Simulation summary

Task: estimate the PET-OMat-S (machine-learned potential) result for Ir2Co7Ni (P3m1, No. 156).
Answer: volume of the unit cell (Z = 1) 118.5 Å³

Q: What does SevenNet-0+D3(BJ) (machine-learned potential) give for Ba2ScBiTi2O9 (Cmmm, No. 65)?
A: The volume of the unit cell (Z = 2) is 390.1 Å³ and the volume per atom is 13.00 Å³.

Q: What does r²SCAN+rVV10 give for TiTc2Sb (Fm-3m, No. 225)?
A: The volume of the unit cell (Z = 4) is 248.0 Å³.

Q: What does r²SCAN give for AcTc2C2 (Fddd, No. 70)?
A: The volume of the unit cell is 601.6 Å³, the number of formula units Z is 8 and the volume per atom is 15.04 Å³.

Task: estimate the PET-MAD-S 1.6 (machine-learned potential) result for In3BN4 (P-43m, No. 215).
Answer: volume of the unit cell (8 atoms) 99.29 Å³

Q: What does SevenNet-l3i5 (machine-learned potential) give for CdScInO4 (R3m, No. 160)?
A: The volume of the unit cell (hexagonal axes) is 298.8 Å³ and the number of formula units Z is 3.

Q: What does rigid-ion Morse (force field) give for Ba2ZrTiO6 (Amm2, No. 38) (remark: doubtful)?
A: The volume of the unit cell is 277.1 Å³ and the number of formula units Z is 2.

Q: What does PBEsol give for BAlP2 (P-4m2, No. 115)?
A: The volume of the unit cell is 62.94 Å³, the number of atoms in the cell is 4 and the volume per atom is 15.74 Å³.

Q: What does PBEsol give for lithium platinate (C2/m, No. 12)?
A: The volume of the unit cell is 221.9 Å³ and the number of atoms in the cell is 24.

Task: estimate the rev-vdW-DF2 result for MgPb3O4 (I4mm).
Answer: volume of the unit cell 311.7 Å³ and number of atoms in the cell 16

Task: estimate the HSE06 result for NaLi2Bi (Fm-3m, No. 225).
Answer: volume of the unit cell (Z = 4) 334.6 Å³

Task: estimate the r²SCAN+U result for CoIrO3 (C2/m).
Answer: volume of the unit cell (Z = 4) 229.4 Å³

Task: estimate the CHGNet 0.3.0 (machine-learned potential) result for alpha-NaFeO2-type SrHfN2.
Answer: volume of the unit cell (hexagonal axes) 172.1 Å³ and number of formula units Z 3

Q: What does r²SCAN give for BaGeRuO6 (P312, No. 149)?
A: The volume of the unit cell is 129.6 Å³ and the number of formula units Z is 1.

Q: What does MS0 give for LiZrCuAu3 (R3m)?
A: The volume of the unit cell (hexagonal axes) is 302.7 Å³, the number of atoms in the cell is 18 and the volume per atom is 16.82 Å³.

Q: What does r²SCAN+rVV10 give for RbAgSrCl4 (P21/m)?
A: The volume of the unit cell (Z = 2) is 402.4 Å³.

Q: What does r²SCAN give for BaGd2O4 (Pnma, No. 62)?
A: The volume of the unit cell (Z = 4) is 452.2 Å³.

Q: What does r²SCAN give for BaMg6Ag4 (P-6m2, No. 187)?
A: The volume of the unit cell is 250.6 Å³ and the number of formula units Z is 1.

Q: What does r²SCAN+D4 give for In5AlP4Sb2 (P3m1, No. 156)?
A: The volume of the unit cell (Z = 1) is 329.4 Å³.

Task: estimate the PBEsol result for ordered FrCs0.5K1.5Br3 (C2/m, No. 12).
Answer: volume of the unit cell (24 atoms) 993.0 Å³

Task: estimate the r²SCAN+rVV10 result for cubic copper(II) ferrite.
Answer: volume of the unit cell 580.7 Å³ and number of formula units Z 8

Task: estimate the r²SCAN result for Zr4Co4AlGa (C2/m).
Answer: volume of the unit cell 315.0 Å³ and number of atoms in the cell 20

Task: estimate the LDA result for rock-salt strontium telluride.
Answer: volume of the unit cell (8 atoms) 279.8 Å³

Q: What does r²SCAN give for LiMgAgZn (F-43m)?
A: The volume of the unit cell (Z = 4) is 263.5 Å³.